DFT results

monoclinic ZrO₂ (P2₁/c, #14), complex formed by Zr-site Ti and Zr-site Si by HSE06 (remark: some electrons of Si_Zr–Ti_Zr(-3) may be the host's own; shallow levels aren't counted) → lowest stable charge state q_min -3 e
Ni2Nb2Si3Ge (P4mm) by PBEsol (remark: doubtful: the cell is unstable against strain in DFT) → elastic modulus C11 147.8 GPa, elastic modulus C12 219.2 GPa, elastic modulus C13 161.6 GPa, elastic modulus C33 204.0 GPa, elastic modulus C44 29.69 GPa